DFT results

## GeP3Te3Y8 (R-3m)
r2SCAN+rVV10 results
λ at the reflectance dip: 670 nm
reflectance at the dip minimum: 27 %

## AsBaNi2Sb (I4mm)
r2SCAN results
λ at the reflectance dip: 420 nm
reflectance at the dip minimum: 28 %

## AlCr8Ti3 (R3m)
r2SCAN results
λ at the reflectance dip: 400 nm
reflectance at the dip minimum: 56 %

## PSeTi2 (R3m)
r2SCAN results
λ at the reflectance dip: 460 nm
reflectance at the dip minimum: 35 %

## Ba2MgPt4Ge3 (P-4m2)
r2SCAN results
λ at the reflectance dip: 430 nm
reflectance at the dip minimum: 36 %

## AgBa2In (P21/m)
r2SCAN results
λ at the reflectance dip: 440 nm
reflectance at the dip minimum: 35 %

## Ag4Zn3Ga (P4/mmm)
r2SCAN results
λ at the reflectance dip: 500 nm
reflectance at the dip minimum: 69 %

## SrNi2As2 (I4/mmm)
r2SCAN results
λ at the reflectance dip: 400 nm
reflectance at the dip minimum: 27 %